r2SCAN gives Zr₂Mo₃O₁₀ (space group P1̄, #2) a magnetic moment of 0.00 μB per formula unit.
r2SCAN predicts that Ni₆Ge₂B (space group P6̄2m, #189) has a magnetic moment of 0.00 μB per formula unit.
r2SCAN gives Y₆Se₂S (space group P2₁/c, #14) a total spin moment of 0.00 μB/formula unit.
PBEsol+SOC predicts that TaMnNi₂ (space group I4/mmm, #139) has a net moment per formula unit of 2.39 μB.
r2SCAN gives Zr₂TcFe₃ (space group P6₃/mmc, #194) a magnetic moment of 0.00 μB per formula unit.
r2SCAN predicts that NaSbSe₂ (space group Cc, #9) has a total magnetic moment of 0.00 μB/formula unit.
r2SCAN predicts that SrCa₂Ni₂ (space group C2/c, #15) has a magnetic moment per formula unit of 0.63 μB.
r2SCAN gives LaAgRuO₄ (space group P1̄, #2) a net magnetic moment of 0.00 μB/formula unit.
r2SCAN predicts that δ-titanium hydride (space group Fm3̄m, #225) (remark: the magnetic order is undecided) has a magnetic moment of 0.22 μB/formula unit.
r2SCAN predicts that Ti₃Cd₂Al (space group P4mm, #99) (remark: the magnetic order is undecided) has a magnetic moment of 0.00 μB per formula unit.
r2SCAN predicts that aluminum arsenate (space group I4̄, #82) has a total magnetic moment of 0.00 μB/formula unit.
r²SCAN+U gives BiFe(SeO3)3 (space group P212121) a magnetic moment of 0.00 μB/formula unit.